DFT results

## Sr4Cu3Al [Pmm2, no. 25]
r2SCAN meta-GGA results
mean atomic volume: 30 A^3/atom

## Na2Pt2P2S7O [Cm, no. 8]
WC results
mean atomic volume: 22 A^3/atom